PBEsol predicts that Mn3CuC [R-3m] (remark: doubtful; another spin order may be lower) has a magnetic moment of 6.95 μB/formula unit.